{"formula": "tetragonal Rb2GeF2Cl4", "sg": "I4/mmm, tetragonal", "xc": "r2SCAN+D3(BJ)-ATM", "conventional cell volume [Å³]": 443.5, "number of atoms in the cell": 18}
{"formula": "monoclinic Tl2SeO3", "sg": "Cm, monoclinic", "xc": "r2SCAN+rVV10", "conventional cell volume (Z = 4) [Å³]": 469.4, "volume per atom [Å³]": 19.56}
{"formula": "orthorhombic BaAg3Sn", "sg": "Fmm2, orthorhombic", "xc": "hybrid DFT (HSE06)", "conventional cell volume (20 atoms) [Å³]": 533.6}
{"formula": "hexagonal Ti2Ge", "sg": "P-62m, hexagonal", "xc": "DFT (r2SCAN)", "conventional cell volume (Z = 3) [Å³]": 146.2, "volume per atom [Å³]": 16.25}
{"formula": "orthorhombic CoNiGeSi", "sg": "Pmc21, orthorhombic", "xc": "DFT (r2SCAN)", "conventional cell volume [Å³]": 99.17, "number of atoms in the cell": 8}
{"formula": "monoclinic PbTiAs2O8", "sg": "C2/m, monoclinic", "xc": "SevenNet-l3i5 (machine-learned potential)", "conventional cell volume (24 atoms) [Å³]": 355.3}
{"formula": "tetragonal Cr3GeN", "sg": "P-421m, tetragonal", "xc": "DFT (PBE)", "conventional cell volume (Z = 2) [Å³]": 112.0}
{"formula": "tetragonal TaW3", "sg": "P4/mmm, tetragonal", "xc": "hybrid DFT (HSE06)", "conventional cell volume (Z = 1) [Å³]": 64.97, "volume per atom [Å³]": 16.24}